Simulation summary

formula & symmetry & functional & elastic modulus C33 [GPa] & elastic modulus C44 [GPa] & isotropic Poisson ratio (VRH) & longitudinal sound velocity v_l (polycrystalline) [km s⁻¹] & S-wave velocity of the polycrystalline material [km s⁻¹] & θ_D from the mean sound velocity [K] \\
\hline
ordered TaGe0.25Si1.75 & P4mm & PBEsol & 416.2 & 195.0 & 0.185 & 6.436 & 4.001 & 537.6 \\